Computed values

Formula, Method, Remark, Conduction band offset ΔE_c (positive if lower in Zn₀.₁₂₅Cd₀.₈₇₅S₀.₈₇₅Te₀.₁₂₅) [eV]
Zn₀.₁₂₅Cd₀.₈₇₅S₀.₈₇₅Te₀.₁₂₅–InAsP (P content 87.5%) heterointerface grown on InP(110), HSE06 + SOC, this method failed a lab check: barrier for electrons, 0.124